compound; symmetry; theory; volume of the conventional unit cell (Z = 2) [Å³]
WIrO4; Cmmm; DFT-PBEsol; 131.9